At the r²SCAN level, Zr5Sn3P (P63/mcm) shows a G of 76.1 GPa, an E-modulus of 188 GPa, a Poisson's ratio of 0.23, a D_calc of 7.34 g/cm^3, a bulk modulus of 116 GPa and a universal anisotropy factor A_U of 0.07. According to r²SCAN, Hf4ZrC5 (I4/m) has a G of 189 GPa and an E-modulus of 451 GPa. At the r²SCAN level, calcium cyanamide (CaCN2) (R-3m) shows a G of 19.1 GPa, an E-modulus of 52.9 GPa, a Poisson's ratio of 0.38, a D_calc of 2.30 g/cm^3, a bulk modulus of 70.1 GPa and a universal anisotropy factor A_U of 7.7. In experiments on it, the density is 2.29 g/cm³ (given as specific gravity). According to r²SCAN, VSbS2 (C2/c) has a G of 19.7 GPa, an E-modulus of 53.9 GPa, a Poisson's ratio of 0.37, a D_calc of 4.74 g/cm^3, a bulk modulus of 67.7 GPa and a universal anisotropy factor A_U of 7.3.